First-principles data

formula & space group & method & result \\
\hline
WNi$_{3}$AlGa & No. 99 & DFT-PBEsol & unit cell volume 72.85 Å³; number of atoms in the cell 6 \\
RbPbF3 & Pnma & DFT-PBE & unit cell volume 436.2 Å³; number of formula units Z 4; volume per atom 21.81 Å³ \\